DFT results

Crystal, Symmetry, Functional, Result
Mg₃Ca₃Te₂O₁₂, #1, r2SCAN+rVV10, cell volume 225.2 Å³; number of formula units Z 1; volume per atom 11.26 Å³
Ca₂SrLi₂O₄, #194, r2SCAN, cell volume 226.8 Å³; number of atoms in the cell 18
FeMgSc₂, #123, r2SCAN, unit cell volume (Z = 1) 80.36 Å³
Sn₂Pd₆Sc, #189, r2SCAN+rVV10, unit cell volume 148.9 Å³; number of formula units Z 1
GeSn₆C, #160, r2SCAN, "unit cell volume (hexagonal axes, Z = 3) 711.8 Å³"
CoIrGeSi, #4, PBEsol, unit-cell volume (8 atoms) 101.0 Å³
MnCoPN₃, #9, r2SCAN+rVV10, cell volume V (24 atoms) 251.3 Å³
WMoSe2Te2, P-6m2, PBE+D3(BJ), volume of the unit cell 130.6 Å³; number of formula units Z 1
yavapaiite-type MoBaP₂O₈, -, PET-OMat-S (machine-learned potential), volume of the unit cell (Z = 2) 358.1 Å³
BiSnY₄S₂, #10, r2SCAN+SOC, unit-cell volume 207.3 Å³; number of formula units Z 1
BaPt3Zn5, Cmcm, r2SCAN+rVV10, unit cell volume 671.8 Å³; number of atoms in the cell 36
FeNi₃, #10, PET-OMat-S (machine-learned potential), unit-cell volume 88.02 Å³; number of atoms in the cell 8